At the r2SCAN meta-GGA level, orthorhombic Ga2ZnNiSr2 (space group Ibam, #72) shows a CIELAB lightness of 79, a color coordinate a* of 2, a yellowness (b*) of 5 and a colour coordinate C* (CIELAB) of 6.

According to r2SCAN meta-GGA, Sr2Pd3InSn4 (space group P-4m2) has a CIELAB lightness of 76, a color coordinate a* of 3, a yellowness (b*) of 5 and a colour coordinate C* (CIELAB) of 6.

According to r2SCAN meta-GGA, PrOs2 (space group P63/mmc) has a CIELAB lightness of 83, a color coordinate a* of 1, a yellowness (b*) of 3 and a colour coordinate C* (CIELAB) of 3.

According to r2SCAN meta-GGA, orthorhombic AgNiLa (space group Cmcm, #63) has a CIELAB lightness of 78, a color coordinate a* of -2, a yellowness (b*) of 2 and a colour coordinate C* (CIELAB) of 3.

According to r2SCAN meta-GGA, hexagonal Zn2MgLa (space group P63/mmc, #194) has a CIELAB lightness of 84, a color coordinate a* of 1, a yellowness (b*) of 0.00 and a colour coordinate C* (CIELAB) of 1.

At the r2SCAN meta-GGA level, tetragonal Co4AcYB4 (space group P4/mmm, #123) shows a CIELAB lightness of 75, a color coordinate a* of 2, a yellowness (b*) of 8 and a colour coordinate C* (CIELAB) of 8.

At the r2SCAN+rVV10 level, Ca2Au2Bi (space group P4/mbm) shows a CIELAB lightness of 84, a color coordinate a* of -1, a yellowness (b*) of 18 and a colour coordinate C* (CIELAB) of 18.

At the r2SCAN meta-GGA level, tetragonal PdNiGe (space group P4/nmm, #129) shows a CIELAB lightness of 77, a color coordinate a* of -1, a yellowness (b*) of 3 and a colour coordinate C* (CIELAB) of 3.